DFT (r2SCAN) run on tetragonal ZnPt12Mg3 [No. 123] finished: energy above the convex hull = 0.0 meV/atom, atomisation energy per atom = 5.23 eV atom⁻¹, density of states at the Fermi level = 0.92 per eV per atom, Sommerfeld parameter γ from the bare DOS at EF = 34.7 mJ/(mol K²), ρ_calc = 17.08 g/cm³, SOC-corrected formation energy = -0.533 eV atom⁻¹
DFT (r2SCAN) run on CaNiGe [P21/c] finished: energy above the convex hull = 0.0 meV/atom, atomisation energy per atom = 4.12 eV atom⁻¹, density of states at the Fermi level = 0.29 per eV per atom, Sommerfeld parameter γ from the bare DOS at EF = 2.07 mJ/(mol K²), ρ_calc = 4.94 g/cm³
DFT (r2SCAN) run on rhombohedral SnY2N [No. 166] finished: energy above the convex hull = 111 meV/atom, atomisation energy per atom = 5.37 eV atom⁻¹, density of states at the Fermi level = 0.27 per eV per atom, Sommerfeld parameter γ from the bare DOS at EF = 2.52 mJ/(mol K²), ρ_calc = 6.20 g/cm³, SOC-corrected formation energy = -1.296 eV atom⁻¹
DFT (r2SCAN) run on monoclinic Zn7Pd4La3 [No. 12] finished: energy above the convex hull = 19 meV/atom, atomisation energy per atom = 3.36 eV atom⁻¹, density of states at the Fermi level = 0.52 per eV per atom, Sommerfeld parameter γ from the bare DOS at EF = 17.2 mJ/(mol K²), ρ_calc = 8.06 g/cm³
DFT (r2SCAN) run on tetragonal Ga8RhMg2 [No. 123] finished: energy above the convex hull = 83 meV/atom, atomisation energy per atom = 3.05 eV atom⁻¹, density of states at the Fermi level = 0.35 per eV per atom, Sommerfeld parameter γ from the bare DOS at EF = 9.0 mJ/(mol K²), ρ_calc = 6.18 g/cm³
DFT (r2SCAN) run on SrLaNi8B2 [P6/mmm] finished: energy above the convex hull = 1 meV/atom, atomisation energy per atom = 4.91 eV atom⁻¹, density of states at the Fermi level = 0.31 per eV per atom, Sommerfeld parameter γ from the bare DOS at EF = 8.9 mJ/(mol K²), ρ_calc = 7.76 g/cm³
DFT (r2SCAN) run on cubic InCu4Sb [No. 216] finished: energy above the convex hull = 173 meV/atom, atomisation energy per atom = 3.33 eV atom⁻¹, density of states at the Fermi level = 0.32 per eV per atom, Sommerfeld parameter γ from the bare DOS at EF = 4.56 mJ/(mol K²), ρ_calc = 8.85 g/cm³, SOC-corrected formation energy = 0.092 eV atom⁻¹
r²SCAN+rVV10 run on rhombohedral RhAcBr [No. 166] finished: energy above the convex hull = 25 meV/atom, atomisation energy per atom = 5.11 eV atom⁻¹, density of states at the Fermi level = 0.22 per eV per atom, Sommerfeld parameter γ from the bare DOS at EF = 1.53 mJ/(mol K²), ρ_calc = 7.49 g/cm³, SOC-corrected formation energy = -1.398 eV atom⁻¹
DFT (r2SCAN) run on LaRh2As2 [C2/m] finished: energy above the convex hull = 60 meV/atom, atomisation energy per atom = 5.12 eV atom⁻¹, density of states at the Fermi level = 0.43 per eV per atom, Sommerfeld parameter γ from the bare DOS at EF = 5.05 mJ/(mol K²), ρ_calc = 8.47 g/cm³
DFT (r2SCAN) run on hexagonal InPtTh [No. 189] finished: energy above the convex hull = 0.0 meV/atom, atomisation energy per atom = 5.76 eV atom⁻¹, density of states at the Fermi level = 0.41 per eV per atom, Sommerfeld parameter γ from the bare DOS at EF = 2.91 mJ/(mol K²), ρ_calc = 12.88 g/cm³, SOC-corrected formation energy = -1.086 eV atom⁻¹
DFT (r2SCAN) run on tetragonal AgRh2Mg2Sc5 [No. 127] finished: energy above the convex hull = 45 meV/atom, atomisation energy per atom = 4.19 eV atom⁻¹, density of states at the Fermi level = 0.79 per eV per atom, Sommerfeld parameter γ from the bare DOS at EF = 18.6 mJ/(mol K²), ρ_calc = 4.60 g/cm³
DFT (r2SCAN) run on tetragonal AgPd3 [No. 139] finished: energy above the convex hull = 15 meV/atom, atomisation energy per atom = 3.82 eV atom⁻¹, density of states at the Fermi level = 1.04 per eV per atom, Sommerfeld parameter γ from the bare DOS at EF = 9.84 mJ/(mol K²), ρ_calc = 11.46 g/cm³
DFT (r2SCAN) run on rhombohedral Pd3NiMg4 [No. 166] finished: energy above the convex hull = 30 meV/atom, atomisation energy per atom = 3.52 eV atom⁻¹, density of states at the Fermi level = 0.48 per eV per atom, Sommerfeld parameter γ from the bare DOS at EF = 8.96 mJ/(mol K²), ρ_calc = 6.48 g/cm³
DFT (r2SCAN) run on cubic Zn6AgNiBa2 [No. 225] finished: energy above the convex hull = 117 meV/atom, atomisation energy per atom = 2.19 eV atom⁻¹, density of states at the Fermi level = 0.57 per eV per atom, Sommerfeld parameter γ from the bare DOS at EF = 13.4 mJ/(mol K²), ρ_calc = 6.07 g/cm³
DFT (r2SCAN) run on cubic Rh7Mo [No. 225] finished: energy above the convex hull = 56 meV/atom, atomisation energy per atom = 5.56 eV atom⁻¹, density of states at the Fermi level = 1.01 per eV per atom, Sommerfeld parameter γ from the bare DOS at EF = 19.12 mJ/(mol K²), ρ_calc = 12.2 g/cm³
DFT (r2SCAN) run on Ba2Ag5In5 [Amm2] finished: energy above the convex hull = 64 meV/atom, atomisation energy per atom = 2.83 eV atom⁻¹, density of states at the Fermi level = 0.39 per eV per atom, Sommerfeld parameter γ from the bare DOS at EF = 11.0 mJ/(mol K²), ρ_calc = 7.34 g/cm³
DFT (r2SCAN) run on trigonal V8Ta3Hf [No. 156] finished: energy above the convex hull = 16 meV/atom, atomisation energy per atom = 5.72 eV atom⁻¹, density of states at the Fermi level = 1.19 per eV per atom, Sommerfeld parameter γ from the bare DOS at EF = 33.6 mJ/(mol K²), ρ_calc = 10.29 g/cm³, SOC-corrected formation energy = -0.092 eV atom⁻¹
DFT (r2SCAN) run on triclinic GaAu3Cu [No. 2] finished: energy above the convex hull = 36 meV/atom, atomisation energy per atom = 3.48 eV atom⁻¹, density of states at the Fermi level = 0.29 per eV per atom, Sommerfeld parameter γ from the bare DOS at EF = 3.40 mJ/(mol K²), ρ_calc = 15.15 g/cm³, SOC-corrected formation energy = -0.090 eV atom⁻¹
DFT (r2SCAN) run on orthorhombic In8Ag3Ba3 [No. 71] finished: energy above the convex hull = 53 meV/atom, atomisation energy per atom = 2.85 eV atom⁻¹, density of states at the Fermi level = 0.39 per eV per atom, Sommerfeld parameter γ from the bare DOS at EF = 12.9 mJ/(mol K²), ρ_calc = 7.04 g/cm³
DFT (r2SCAN) run on orthorhombic Al4CuRhSc2 [No. 38] finished: energy above the convex hull = 13 meV/atom, atomisation energy per atom = 4.67 eV atom⁻¹, density of states at the Fermi level = 0.42 per eV per atom, Sommerfeld parameter γ from the bare DOS at EF = 7.84 mJ/(mol K²), ρ_calc = 4.55 g/cm³
DFT (r2SCAN) run on orthorhombic Au3Ca2Si [No. 25] finished: energy above the convex hull = 33 meV/atom, atomisation energy per atom = 3.91 eV atom⁻¹, density of states at the Fermi level = 0.35 per eV per atom, Sommerfeld parameter γ from the bare DOS at EF = 4.98 mJ/(mol K²), ρ_calc = 8.90 g/cm³, SOC-corrected formation energy = -0.743 eV atom⁻¹
DFT (r2SCAN) run on CaNiGe2 [Immm] finished: energy above the convex hull = 41 meV/atom, atomisation energy per atom = 4.15 eV atom⁻¹, density of states at the Fermi level = 0.34 per eV per atom, Sommerfeld parameter γ from the bare DOS at EF = 3.16 mJ/(mol K²), ρ_calc = 5.66 g/cm³
r²SCAN+U+rVV10 run on monoclinic FeCu2Br6 [No. 15] finished: energy above the convex hull = 92 meV/atom, density of states at the Fermi level = 0.30 per eV per atom, Sommerfeld parameter γ from the bare DOS at EF = 6.39 mJ/(mol K²), ρ_calc = 4.39 g/cm³
DFT (r2SCAN) run on La2Mn3Si5 [P-1] finished: energy above the convex hull = 78 meV/atom, atomisation energy per atom = 4.60 eV atom⁻¹, density of states at the Fermi level = 0.49 per eV per atom, Sommerfeld parameter γ from the bare DOS at EF = 11.6 mJ/(mol K²), ρ_calc = 5.41 g/cm³
DFT (r2SCAN) run on Hf8Ni3Ag [P4/mmm] finished: energy above the convex hull = 40 meV/atom, atomisation energy per atom = 5.88 eV atom⁻¹, density of states at the Fermi level = 0.66 per eV per atom, Sommerfeld parameter γ from the bare DOS at EF = 18.6 mJ/(mol K²), ρ_calc = 12.86 g/cm³, SOC-corrected formation energy = -0.243 eV atom⁻¹
DFT (r2SCAN) run on tetragonal Cu9SrSi2 [No. 141] finished: energy above the convex hull = 32 meV/atom, atomisation energy per atom = 3.98 eV atom⁻¹, density of states at the Fermi level = 0.39 per eV per atom, Sommerfeld parameter γ from the bare DOS at EF = 11.2 mJ/(mol K²), ρ_calc = 7.24 g/cm³
DFT (r2SCAN) run on orthorhombic InCd2Ca [No. 63] finished: energy above the convex hull = 10 meV/atom, atomisation energy per atom = 2.04 eV atom⁻¹, density of states at the Fermi level = 0.30 per eV per atom, Sommerfeld parameter γ from the bare DOS at EF = 2.84 mJ/(mol K²), ρ_calc = 6.27 g/cm³
DFT (r2SCAN) run on tetragonal RuSrPF [No. 129] finished: energy above the convex hull = 0.0 meV/atom, atomisation energy per atom = 5.35 eV atom⁻¹, density of states at the Fermi level = 0.24 per eV per atom, Sommerfeld parameter γ from the bare DOS at EF = 2.24 mJ/(mol K²), ρ_calc = 5.67 g/cm³
DFT (r2SCAN) run on orthorhombic Ni2TaZr3 [No. 42] finished: energy above the convex hull = 50 meV/atom, atomisation energy per atom = 5.98 eV atom⁻¹, density of states at the Fermi level = 0.81 per eV per atom, Sommerfeld parameter γ from the bare DOS at EF = 11.40 mJ/(mol K²), ρ_calc = 9.08 g/cm³, SOC-corrected formation energy = -0.258 eV atom⁻¹
DFT (r2SCAN) run on CoNi2 [Cm] finished: energy above the convex hull = 34 meV/atom, atomisation energy per atom = 4.66 eV atom⁻¹, density of states at the Fermi level = 1.07 per eV per atom, Sommerfeld parameter γ from the bare DOS at EF = 7.56 mJ/(mol K²), ρ_calc = 9.23 g/cm³
DFT (r2SCAN) run on FePd2Pt3 [Cmmm] finished: energy above the convex hull = 0.0 meV/atom, atomisation energy per atom = 5.19 eV atom⁻¹, density of states at the Fermi level = 0.65 per eV per atom, Sommerfeld parameter γ from the bare DOS at EF = 9.12 mJ/(mol K²), ρ_calc = 16.02 g/cm³, SOC-corrected formation energy = -0.195 eV atom⁻¹
DFT (r2SCAN) run on tetragonal ZnRh2Ta [No. 139] finished: energy above the convex hull = 0.0 meV/atom, atomisation energy per atom = 5.73 eV atom⁻¹, density of states at the Fermi level = 0.28 per eV per atom, Sommerfeld parameter γ from the bare DOS at EF = 2.68 mJ/(mol K²), ρ_calc = 12.94 g/cm³, SOC-corrected formation energy = -0.655 eV atom⁻¹